DFT results

| compound | space group | theory | result |
|---|---|---|---|
| TaNb<sub>2</sub>C<sub>3</sub> | P-3m1, trigonal | PBE | unit cell volume (6 atoms) 67.52 Å³; volume per atom 11.25 Å³ |
| CaAl<sub>2</sub>Se<sub>2</sub>Te<sub>2</sub> | Cccm, orthorhombic | HSE06 | conventional cell volume 810.2 Å³; number of atoms in the cell 28 |